DFT results

[PET-MAD, quasi-harmonic to first order, at constant pressure, on a structure that the potential relaxed and DFT didn't] hexagonal Al₂IrZr₃Hf₃ (space group P-62m, no. 189): Cp at 300 K (MLIP) = 214.2 J/(mol K)
[a learned potential, quasi-harmonic to first order, at constant pressure, on a structure that the potential relaxed and DFT didn't] orthorhombic SnPdNa (space group Pnma, no. 62): Cp at 300 K (MLIP) = 73.5 J/(mol K)
[a learned potential, quasi-harmonic to first order, at constant pressure, on a structure that the potential relaxed and DFT didn't] orthorhombic Ni₃Nb₂MgP₃ (space group Pnma, no. 62): Cp at 300 K (MLIP) = 201.6 J/(mol K)
[a learned potential, quasi-harmonic to first order, at constant pressure, on a structure that the potential relaxed and DFT didn't] Ca4ScRh6P6 (space group Im-3m): Cp at 300 K (MLIP) = 389 J/(mol K)
[PET-OMAD, quasi-harmonic to first order, at constant pressure (on a structure that the potential relaxed and DFT didn't)] rhombohedral Mg₃TeO₆ (magnesium orthotellurate) (space group R-3, no. 148): Cp at 300 K (MLIP) = 190 J/(mol K)
[PET-OMAD, quasi-harmonic to first order, at constant pressure (on a structure that the potential relaxed and DFT didn't)] half-Heusler IrZrAs (space group F-43m, no. 216): Cp at 300 K (MLIP) = 71.7 J/(mol K)
[a learned potential, quasi-harmonic to first order, at constant pressure, on a structure that the potential relaxed and DFT didn't] orthorhombic Cu₂BaGe₂O₇ (space group Pnma, no. 62): Cp at 300 K (MLIP) = 226 J/(mol K)
[PET-OMAD, quasi-harmonic to first order, at constant pressure (on a structure that the potential relaxed and DFT didn't)] orthorhombic ScPO₄ (scandium orthophosphate) (space group Cmcm, no. 63): Cp at 300 K (MLIP) = 102.6 J/(mol K) [lab value: ScPO4 (I41/amd): heat capacity = 93.05 J/(mol K) (298 K)]
[a learned potential, quasi-harmonic to first order, at constant pressure, on a structure that the potential relaxed and DFT didn't] ε-FeO(OH) (space group Pmn21): Cp at 300 K (MLIP) = 61.2 J/(mol K) [lab value: FeO(OH) (goethite, Pnma): heat capacity = 74.32 J/(mol K)]
[a learned potential, quasi-harmonic to first order, at constant pressure, on a structure that the potential relaxed and DFT didn't] tetragonal TcMgP (space group P4/nmm, no. 129): Cp at 300 K (MLIP) = 67.2 J/(mol K)
[a learned potential, quasi-harmonic to first order, at constant pressure, on a structure that the potential relaxed and DFT didn't] NdGdO3 (space group P3m1): Cp at 300 K (MLIP) = 107.0 J/(mol K)
[a learned potential, quasi-harmonic to first order, at constant pressure, on a structure that the potential relaxed and DFT didn't] Sm2WSiO8 (space group I-4m2): Cp at 300 K (MLIP) = 221 J/(mol K)
[a learned potential, quasi-harmonic to first order, at constant pressure, on a structure that the potential relaxed and DFT didn't] tetragonal Tl₃Hg₄Pd₂Pr (space group I-4m2, no. 119): Cp at 300 K (MLIP) = 255 J/(mol K)
[a learned potential, quasi-harmonic to first order, at constant pressure, on a structure that the potential relaxed and DFT didn't] LaPd4Ge12 (space group Im-3): Cp at 300 K (MLIP) = 408 J/(mol K)
[a learned potential, quasi-harmonic to first order, at constant pressure, on a structure that the potential relaxed and DFT didn't] hexagonal Zn₂Mg (space group P6/mmm, no. 191): Cp at 300 K (MLIP) = 74.4 J/(mol K) [lab value: Zn2Mg (P63/mmc): heat capacity = 75 J/(mol K) (290 to 373 K, mean over 17-100 C)]
[a learned potential, quasi-harmonic to first order, at constant pressure, on a structure that the potential relaxed and DFT didn't] hexagonal SnZr₂B (space group P6₃/mmc, no. 194): Cp at 300 K (MLIP) = 86.4 J/(mol K)
[a learned potential, quasi-harmonic to first order, at constant pressure, on a structure that the potential relaxed and DFT didn't] tetragonal AgNaTe (space group P4/nmm, no. 129): Cp at 300 K (MLIP) = 76.8 J/(mol K)
[PET-MAD, quasi-harmonic to first order, at constant pressure (on a structure that the potential relaxed and DFT didn't)] hexagonal AlTi₂B₂ (space group P-6m2, no. 187): Cp at 300 K (MLIP) = 92.5 J/(mol K)
[a learned potential, quasi-harmonic to first order, at constant pressure, on a structure that the potential relaxed and DFT didn't] NaHfZr2N4 (space group Cmmm): Cp at 300 K (MLIP) = 157.6 J/(mol K)
[a learned potential, quasi-harmonic to first order, at constant pressure, on a structure that the potential relaxed and DFT didn't] Zr5Rh3N (space group P63/mcm): Cp at 300 K (MLIP) = 211.5 J/(mol K)
[a learned potential, quasi-harmonic to first order, at constant pressure, on a structure that the potential relaxed and DFT didn't] tetragonal FeZn₂LiO₄ (space group I4/mmm, no. 139): Cp at 300 K (MLIP) = 165.6 J/(mol K)
[a learned potential, quasi-harmonic to first order, at constant pressure, on a structure that the potential relaxed and DFT didn't] tetragonal ZnPd₅Mg₂B₂ (space group P4/mbm, no. 127): Cp at 300 K (MLIP) = 229 J/(mol K)
[a learned potential, quasi-harmonic to first order, at constant pressure, on a structure that the potential relaxed and DFT didn't] Au2Al (space group Pnma): Cp at 300 K (MLIP) = 73.8 J/(mol K)
[a learned potential, quasi-harmonic to first order, at constant pressure, on a structure that the potential relaxed and DFT didn't] rhombohedral FeCa₄O₅ (space group R-3m, no. 166): Cp at 300 K (MLIP) = 214 J/(mol K)
[PET-OMat, quasi-harmonic to first order, at constant pressure, on a structure that the potential relaxed and DFT didn't] rhombohedral Co₂NiTeO₆ (space group R-3, no. 148): Cp at 300 K (MLIP) = 198 J/(mol K)
[a learned potential, quasi-harmonic to first order, at constant pressure, on a structure that the potential relaxed and DFT didn't] tetragonal InYb₂Ge₂ (space group P4/mbm, no. 127): Cp at 300 K (MLIP) = 125.5 J/(mol K)
[a learned potential, quasi-harmonic to first order, at constant pressure, on a structure that the potential relaxed and DFT didn't] H-phase AlTi₂C: Cp at 300 K (MLIP) = 78.4 J/(mol K) [lab value: heat capacity = 78 J/(mol K) (ceramic, 298 K)]
[a learned potential, quasi-harmonic to first order, at constant pressure, on a structure that the potential relaxed and DFT didn't] tetragonal Rh₅Mg₃Si₂ (space group P4/mbm, no. 127): Cp at 300 K (MLIP) = 228 J/(mol K)
[a learned potential, quasi-harmonic to first order, at constant pressure, on a structure that the potential relaxed and DFT didn't] CuSc2S4 (space group Fd-3m): Cp at 300 K (MLIP) = 158.9 J/(mol K)
[a learned potential, quasi-harmonic to first order, at constant pressure, on a structure that the potential relaxed and DFT didn't] hexagonal Al₃Nb₂Zr₃B (space group P6₃/mcm, no. 193): Cp at 300 K (MLIP) = 200.7 J/(mol K)
[PET-OMAD, quasi-harmonic to first order, at constant pressure (on a structure that the potential relaxed and DFT didn't)] tetragonal Hf₂AlMgN₄ (space group I-4m2, no. 119): Cp at 300 K (MLIP) = 152.8 J/(mol K)
[PET-OMat, quasi-harmonic to first order, at constant pressure (on a structure that the potential relaxed and DFT didn't)] tetragonal IrSrSi₃ (space group I4mm, no. 107): Cp at 300 K (MLIP) = 114.5 J/(mol K)